DFT results

rhombohedral K2CaZr3O8 (space group R3m); r2SCAN meta-GGA; average Bader volume per K atom: 21.4 Å3; average Bader volume per Ca atom: 11.7 Å3; average Bader volume per Zr atom: 10.6 Å3; average Bader volume per O atom: 17.3 Å3
tetragonal La2AlSb4 (space group P-4m2); r2SCAN+rVV10; bulk modulus B0: 60 GPa
orthorhombic TbPd2Ge (space group Pnma); r2SCAN meta-GGA; mean atomic volume: 18.2 Å³/atom
tialite (Al2TiO5), -2.4% uniaxial deformation along [010]; GGA-PBEsol; calculated minimum direct band gap: 3.263 eV
cubic CaFe4Sb12 (space group Im-3); r2SCAN meta-GGA; n(Fe 3d) per atom summed over filled states: 7.0; normalized first moment of the occupied Fe 3d projected density of states about EF: -1.80 eV; n(Sb 5s) per atom summed over filled states: 1.7; normalized first moment of the occupied Sb 5s projected density of states about EF: -9.35 eV; n(Sb 5p) per atom summed over filled states: 3.4; normalized first moment of the occupied Sb 5p projected density of states about EF: -3.13 eV
monoclinic NaLiNi(PO4)F (space group P21/c); r2SCAN+U; calculated Eg: 4.42 eV
tetragonal Mg5Au4Al4 (space group I4/m); r2SCAN meta-GGA; density of states at the Fermi energy: 0.30 per eV per atom
K2ZrSe3 (space group Cmcm); r2SCAN+rVV10; energy above the ground-state hull: 29 meV per atom; E_coh: 4.22 eV per atom; ρ: 3.54 g/cm3
orthorhombic ordered BaS0.2Se0.8 (space group Immm); GW (G0W0@r2SCAN) (remark: doubtful: differences from other cells or methods may come from unequal k-meshes, smearings or other settings); calculated Eg: 3.14 eV
triclinic RbCuNb3Cl9 (space group P-1); r2SCAN meta-GGA; effective mass of holes at an angle of 13° to [111]: 22 m₀; hole effective mass mh* at 19° from [010]: 38 m₀
Y6Pd5Ga (space group Cmmm); r2SCAN meta-GGA; intensity reflection coefficient at 450 nm: 30 %; intensity reflection coefficient at 550 nm: 42 %; intensity reflection coefficient at 633 nm: 53 %; intensity reflection coefficient at 650 nm: 56 %
monoclinic NiAl2S4 (space group C2/m), same cell size and shape as NiGa2S4; optB86b-vdW; magnetization M: 0.00 μB per atom
monoclinic CsMnF4·2H2O (space group C2/c); HSE06 hybrid DFT; largest sphere-integrated Mn moment magnitude: 3.29 μB
TaSeS2 (space group Pnma); r2SCAN meta-GGA; intensity reflection coefficient at 450 nm: 34 %; intensity reflection coefficient at 550 nm: 34 %; intensity reflection coefficient at 633 nm: 37 %; intensity reflection coefficient at 650 nm: 37 %
monoclinic RbAuSeS2 (space group C2/c); r2SCAN+rVV10; principal EFG component Vzz at the S site: 21.1 ×10²¹ V/m²; asymmetry parameter η of the S EFG tensor: 0.63; absolute value of the nuclear quadrupole coupling constant of sulfur: 35.4 MHz; highest pure quadrupole resonance frequency of sulfur: 18.8 MHz
tetragonal LaY2AlC (space group P4/mmm); r2SCAN meta-GGA; bulk modulus B0: 71 GPa
cubic MoMnRhSi (space group F-43m); r2SCAN meta-GGA; heat of formation: -0.45 eV per atom
C9H9N3O4 (space group P-1); r2SCAN+rVV10; ∂Eg/∂p: -119 meV/GPa; calculated hydrostatic deformation potential of the gap (dE_g/dlnV): 1.70 eV; calculated V(∂Eg^dir/∂V): 1.00 eV; hydrostatic bulk modulus: 14.4 GPa
monoclinic LiCd4F10 (space group C2/m); r2SCAN meta-GGA; Nv at room temperature: 9.9e+20 cm^-3; energy offset ΔE to the next same-spin valence band: 0.00 eV; separation of the valence-band edges of the two spin channels: 0.02 eV
Zn2(AsO4)(OH) (space group P-1), neutral Zn vacancy, site 2i at 0.39 0.75 1.0, Zn-rich; r2SCAN meta-GGA; ΔM_tot: 0.0 μB
rhombohedral NaLi2SbBr6 (space group R3); HSE06 hybrid DFT; calculated Eg: 3.75 eV
tetragonal Zn2GeSiP4 (space group I-4); r2SCAN+rVV10; energy to release solid Zn: 1.06 eV per Zn atom
orthorhombic CaY2S4 (space group Pnma), H(i), under the most favorable growth conditions for the defect; r2SCAN with HSE06 band edges; E_form (EF at midgap): 1.17 eV
zinc-blende ZnTe; PBEsol, with HSE06's band energies; acoustic phonon contribution to electron resistivity (to the nearest 5%): 5 %; τm (electrons): 89 fs; mobility of electrons along the most favourable axis, calculated with full matrix elements: 1300 cm² V⁻¹ s⁻¹; thermopower magnitude at an electron density of 10¹⁸ cm⁻³ from the same model: 200 uV/K; electron density-of-states effective mass (HSE06): 0.12 m₀; n-type weighted mobility μn(md*/m0)^(3/2): 50 cm² V⁻¹ s⁻¹